Crystal	Symmetry	Functional	Result
Pd$_6$CoNi$_2$Sn$_3$	C2/m	PBEsol	cell volume V 353.0 Å³; number of atoms in the cell 24
GaBAl2N4	Pm	PBEsol	cell volume V 75.82 Å³; number of formula units Z 1
VCo$_2$Si$_3$	R3m	PBEsol	cell volume V (hexagonal axes) 230.0 Å³; number of formula units Z 3
Rb$_2$CaSnO$_4$	P2/m	MACE-MPA-0+D3(BJ) (machine-learned potential)	cell volume V 129.1 Å³; number of atoms in the cell 8
Ca4Cd3H	I-4m2	r2SCAN	cell volume V (Z = 2) 413.4 Å³
Bi(TeO$_3$)I	P2$_1$/c	r2SCAN+rVV10	cell volume V 499.0 Å³; number of atoms in the cell 24
CoNiGe$_4$	R-3m	LDA	cell volume V (hexagonal axes, 18 atoms) 258.2 Å³
ZnAlBO4	I-4	SevenNet-0 (machine-learned potential)	cell volume V 146.6 Å³; number of atoms in the cell 14; volume per atom 10.47 Å³